Simulation summary

Calculations on triclinic C9H10ClNO3S [P-1, #2] with r²SCAN+rVV10 yield a unit-cell volume (50 atoms) of 503.5 Å³. With r²SCAN+D4, we obtain for chalcopyrite magnesium silicon phosphide [I-42d, #122] a unit-cell volume (Z = 4) of 330.4 Å³. Calculations on monoclinic PbTiAs2O8 [C2/m, #12] with MACE-MPA-0 (machine-learned potential) yield a unit-cell volume (24 atoms) of 355.0 Å³. With r²SCAN, we obtain for tetragonal Ba3Ti2O7 [I4/mmm, #139] a unit-cell volume (Z = 2) of 342.2 Å³. With r²SCAN, we obtain for Mo2CuAl [P4/mmm] a unit-cell volume of 57.52 Å³, a number of atoms in the cell of 4 and a volume per atom of 14.38 Å³. Calculations on cubic Na2KScF6 [Fm-3m, #225] with GGA-PBEsol yield a unit-cell volume (40 atoms) of 697.5 Å³. With vdW-DF-cx, we obtain for rhombohedral Pb2SeTe [R-3m, #166] a unit-cell volume (hexagonal axes) of 377.9 Å³ and a number of atoms in the cell of 12. With MACE-MPA-0 (machine-learned potential), we obtain for monoclinic Na2YAsO4 [P2/m, #10] a unit-cell volume (Z = 1) of 108.0 Å³ and a volume per atom of 13.50 Å³. With r²SCAN+rVV10, we obtain for cubic La27As26I [Pm-3m, #221] a unit-cell volume (54 atoms) of 1406 Å³. Calculations on orthorhombic Nb2H [C222, #21] with LDA yield a unit-cell volume of 74.79 Å³ and a number of atoms in the cell of 6. With LDA, we obtain for marcasite-type ruthenium dinitride a unit-cell volume of 51.29 Å³ and a number of atoms in the cell of 6. Calculations on orthorhombic CaV2B6 [Immm, #71] with OFR2 yield a unit-cell volume of 173.6 Å³ and a number of formula units Z of 2. With r²SCAN+rVV10, we obtain for rhombohedral YCu3Te3 [R-3, #148] a unit-cell volume (hexagonal axes) of 982.8 Å³ and a number of formula units Z of 6. With GFN1-xTB (tight binding), we obtain for SiSn [Pnnm] a unit-cell volume of 217.1 Å³ and a number of formula units Z of 4. Calculations on cubic niobium-tin with SCAN+rVV10 yield a unit-cell volume of 147.0 Å³, a number of formula units Z of 2 and a volume per atom of 18.37 Å³. Calculations on orthorhombic GaB7N8 [Imm2, #44] with GFN1-xTB (tight binding) yield a unit-cell volume (Z = 2) of 335.4 Å³. Calculations on cubic CsW2O6 [Fd-3m, #227] with PET-OMAD-S (machine-learned potential) yield a unit-cell volume (72 atoms) of 1108 Å³ and a volume per atom of 15.39 Å³. With HSE, we obtain for trigonal Y3As2Bi [P-3m1, #164] a unit-cell volume (6 atoms) of 159.7 Å³. With r²SCAN, we obtain for CaSiH [Cmcm] a unit-cell volume of 201.2 Å³ and a number of formula units Z of 4. Calculations on trigonal Ti2TaW3 [P3m1, #156] with GGA-PBEsol yield a unit-cell volume (Z = 1) of 95.92 Å³. With GGA-PBEsol, we obtain for α-beryllium sulfate a unit-cell volume of 142.5 Å³, a number of atoms in the cell of 12 and a volume per atom of 11.87 Å³. With GGA-PBEsol, we obtain for tetragonal Nb3MoRu2 [P4/mmm, #123] a unit-cell volume of 94.57 Å³ and a number of formula units Z of 1. With GFN1-xTB (tight binding), we obtain for Al4P3Sb [Amm2] a unit-cell volume of 353.3 Å³ and a number of atoms in the cell of 16. With r²SCAN+rVV10, we obtain for monoclinic Na2TaNiSe4 [C2/c, #15] a unit-cell volume (Z = 4) of 821.4 Å³ and a volume per atom of 25.67 Å³. With GGA-PBEsol, we obtain for tetragonal Ca2Sb [I4/mmm, #139] a unit-cell volume (12 atoms) of 365.9 Å³ and a volume per atom of 30.49 Å³. With HSE, we obtain for monoclinic Cd2PdPtH8 [C2/m, #12] a unit-cell volume (Z = 2) of 242.0 Å³. Calculations on orthorhombic TaPt2 [Immm, #71] with PET-MAD-S 1.6 (machine-learned potential) yield a unit-cell volume (Z = 2) of 94.93 Å³ and a volume per atom of 15.82 Å³. Calculations on monoclinic MgBe2O3 [Cc, #9] with HSE yield a unit-cell volume (24 atoms) of 197.8 Å³ and a volume per atom of 8.240 Å³. Calculations on tetragonal NbV5Sn2 [P-4m2, #115] with PET-OMat-S (machine-learned potential) yield a unit-cell volume of 127.9 Å³ and a number of atoms in the cell of 8. Calculations on tetragonal CaCu2SiAs [I4mm, #107] with HSE yield a unit-cell volume of 169.7 Å³, a number of atoms in the cell of 10 and a volume per atom of 16.97 Å³. Calculations on Heusler ScPd2Sn [Fm-3m, #225] with LDA yield a unit-cell volume of 265.8 Å³ and a number of atoms in the cell of 16. With GGA-PBE, we obtain for YAl2 [Fd-3m] a unit-cell volume (Z = 8) of 488.5 Å³.